First-principles data

Compound, Symmetry, Theory, Result
KZnAsSe3, P21/m, r²SCAN+rVV10 shifted to the HSE06 gap, refractive index at 589 nm (at 4° from c) 2.77; refractive index at 589 nm (nearly perpendicular to the bc plane) 3.51; refractive index at 589 nm (along b) 4.03
trigonal K₂Fe₂O(BO₃)₂, P321, r²SCAN+U shifted to the HSE06 gap, refractive index at 589 nm (across c) 1.71; refractive index at 589 nm (along c) 1.73
Na3Y2MoO6, C2/m, r²SCAN+U shifted to the HSE06 gap, refractive index at 589 nm (perpendicular to the ab plane) 1.91; refractive index at 589 nm (along a) 2.04; refractive index at 589 nm (along b) 2.04
Hg3GeO4, P1, r²SCAN+rVV10 shifted to the HSE06 gap, refractive index at 589 nm (at 48° from a) 2.19; refractive index at 589 nm (at 36° from b) 2.26; refractive index at 589 nm (another way at 48° from a) 2.70
monoclinic RbCrSbCl₆, C2, r²SCAN+U+rVV10 shifted to the HSE06 gap, refractive index at 589 nm (at 10° from c) 1.80; refractive index at 589 nm (at 12° from a) 1.84; refractive index at 589 nm (at 4° from b) 1.85
InI2Br, P-1, r²SCAN+rVV10 shifted to the HSE06 gap, refractive index at 589 nm (at 25° from a) 2.33; refractive index at 589 nm (at 21° from c) 2.34; refractive index at 589 nm (at 58° from b) 2.40
BiSb3Te6, R3m, r²SCAN+rVV10 shifted to the HSE06 gap, refractive index at 589 nm (across c) 5.51; refractive index at 589 nm (along c) 7.29
rhombohedral K₂Np₃SnS₈, R3m, r²SCAN+rVV10 shifted to the HSE06 gap, refractive index at 589 nm (across c) 2.93; refractive index at 589 nm (along c) 2.40
rhombohedral CsRb₂Np₃S₈, R3m, r²SCAN+rVV10 shifted to the HSE06 gap, refractive index at 589 nm (across c) 2.59; refractive index at 589 nm (along c) 2.25
monoclinic La₂MgPdO₆, P2₁/c, r²SCAN shifted to the HSE06 gap, refractive index at 589 nm (at 58° from c) 2.35; refractive index at 589 nm (along b) 2.36; refractive index at 589 nm (at 23° from a) 2.38
K2AgYCl6, P21/c, r²SCAN+rVV10 shifted to the HSE06 gap, refractive index at 589 nm (at 23° from a) 1.74; refractive index at 589 nm (along b) 1.75; refractive index at 589 nm (at 57° from c) 1.75
Cs3AcBi2Se6, C2/m, r²SCAN+rVV10 shifted to the HSE06 gap, refractive index at 589 nm (perpendicular to the ab plane) 2.78; refractive index at 589 nm (along b) 3.03; refractive index at 589 nm (along a) 3.03
hexagonal SrPuN₂, P6₃/mmc, r²SCAN shifted to the HSE06 gap, refractive index at 589 nm (across c) 4.08; refractive index at 589 nm (along c) 2.51
LiCuPaTe3, Cmcm, r²SCAN+rVV10 shifted to the HSE06 gap, refractive index at 589 nm (along a) 2.79; refractive index at 589 nm (along b) 3.36; refractive index at 589 nm (along c) 3.99
monoclinic gadolinium disilicate (Gd₂Si₂O₇), P2₁/c, r²SCAN shifted to the HSE06 gap, refractive index at 589 nm (at 9° from a) 1.72; refractive index at 589 nm (nearly perpendicular to the ab plane) 1.77; refractive index at 589 nm (along b) 1.77
monoclinic C₁₀H₆N₄O₄, P2₁/c, r²SCAN+rVV10 shifted to the HSE06 gap, refractive index at 589 nm (at 34° from c) 1.70; refractive index at 589 nm (along b) 1.93; refractive index at 589 nm (at 38° from a) 2.23
trigonal CdNi₂Cl₆, P3̄1m, r²SCAN+U+rVV10 shifted to the HSE06 gap, refractive index at 589 nm (across c) 1.94; refractive index at 589 nm (along c) 1.87
FeSnF4, P-1, r²SCAN+U shifted to the HSE06 gap, refractive index at 589 nm (at 53° from c) 1.79; refractive index at 589 nm (at 29° from a) 1.81; refractive index at 589 nm (along b) 1.89
triclinic Cs₂Li₂GeS₄, P1̄, r²SCAN+rVV10 shifted to the HSE06 gap, refractive index at 589 nm (at 15° from b) 2.02; refractive index at 589 nm (at 13° from a) 2.05; refractive index at 589 nm (at 14° from c) 2.06
trigonal KNaThF₆, P3̄, r²SCAN shifted to the HSE06 gap, refractive index at 589 nm (across c) 1.48; refractive index at 589 nm (along c) 1.49
tetragonal CsK₂AuO, P4/mmm, r²SCAN+rVV10 shifted to the HSE06 gap, refractive index at 589 nm (across c) 1.99; refractive index at 589 nm (along c) 2.15
Li2Fe(CO3)(PO4), P-1, r²SCAN+U shifted to the HSE06 gap, refractive index at 589 nm (nearly perpendicular to the ac plane) 1.67; refractive index at 589 nm (nearly perpendicular to the bc plane) 1.71; refractive index at 589 nm (at 9° from c) 1.81
triclinic C₁₁H₁₁BrO₂S, P1̄, r²SCAN+rVV10 shifted to the HSE06 gap, refractive index at 589 nm (at 36° from a) 1.59; refractive index at 589 nm (at 33° from b) 1.81; refractive index at 589 nm (at 26° from c) 2.00
monoclinic TlAgRuF₆, C2, r²SCAN shifted to the HSE06 gap, refractive index at 589 nm (along c) 1.71; refractive index at 589 nm (at 14° from b) 1.76; refractive index at 589 nm (at 14° from a) 1.76
triclinic MnV₂TeO₇, P1̄, r²SCAN+U shifted to the HSE06 gap, refractive index at 589 nm (at 48° from b) 2.11; refractive index at 589 nm (at 34° from a) 2.22; refractive index at 589 nm (at 50° from c) 2.34
trigonal RbPuMo₂O₈, P3̄m1, r²SCAN shifted to the HSE06 gap, refractive index at 589 nm (across c) 1.96; refractive index at 589 nm (along c) 1.92
orthorhombic SrEuO(BO₃), Pnma, r²SCAN shifted to the HSE06 gap, refractive index at 589 nm (along a) 1.77; refractive index at 589 nm (along b) 1.75; refractive index at 589 nm (along c) 1.79
orthorhombic KSrBi, Pnma, r²SCAN+rVV10 shifted to the HSE06 gap, refractive index at 589 nm (along a) 3.42; refractive index at 589 nm (along b) 3.33; refractive index at 589 nm (along c) 3.42
rhombohedral Ba₄Nb₂TcO₁₂, R3m, r²SCAN shifted to the HSE06 gap, refractive index at 589 nm (across c) 2.01; refractive index at 589 nm (along c) 2.22
hexagonal AuVSe₂, P6₃/mmc, r²SCAN shifted to the HSE06 gap, refractive index at 589 nm (across c) 2.67; refractive index at 589 nm (along c) 3.60
Sn6NbOF15, Cc, r²SCAN shifted to the HSE06 gap, refractive index at 589 nm (along b) 1.76; refractive index at 589 nm (at 23° from a) 1.78; refractive index at 589 nm (at 24° from c) 1.87
K2BrCl8, P-1, r²SCAN+rVV10 shifted to the HSE06 gap, refractive index at 589 nm (at 45° from b) 0.72; refractive index at 589 nm (at 35° from a) 1.37; refractive index at 589 nm (at 49° from b) 2.49